Simulation summary

crystal; space group; method; result
Sc4Ag2InGa; R-3m, no. 166; r2SCAN meta-GGA; "asymmetry parameter of the electric field gradient at Ga 0.00; Ga NQCC (absolute value) 1.71 MHz; highest Ga NQR frequency 0.857 MHz"
HfIrAl2; Cmcm; r2SCAN meta-GGA; "asymmetry parameter of the electric field gradient at Hf 0.78; V_zz(Al) 1.73 ×10²¹ V/m²; asymmetry parameter of the electric field gradient at Al 0.20"
AuTi2S4; Fd-3m, no. 227; r2SCAN meta-GGA; "asymmetry parameter of the electric field gradient at S 0.00; S NQCC (absolute value) 7.45 MHz; highest S NQR frequency 3.73 MHz"
Li2HfTiPd2In2; P-4m2, no. 115; r2SCAN meta-GGA; "asymmetry parameter of the electric field gradient at Ti 0.00; Ti NQCC (absolute value) 2.04 MHz; highest Ti NQR frequency 0.437 MHz"
LaZrAu2Ga2; P-6m2, no. 187; r2SCAN meta-GGA; "asymmetry parameter of the electric field gradient at Ga 0.00; Ga NQCC (absolute value) 27.3 MHz; highest Ga NQR frequency 13.7 MHz"
Rb4CaU3O12; Im-3m, no. 229; r2SCAN meta-GGA; asymmetry parameter of the electric field gradient at U 0.00
CrPd14Au; P4/mmm, no. 123; r2SCAN meta-GGA; asymmetry parameter of the electric field gradient at Cr 0.00
HfPt6Cu; P4/mmm, no. 123; r2SCAN meta-GGA; "asymmetry parameter of the electric field gradient at Hf 0.00; V_zz(Cu) 1.31 ×10²¹ V/m²; asymmetry parameter of the electric field gradient at Cu 0.00"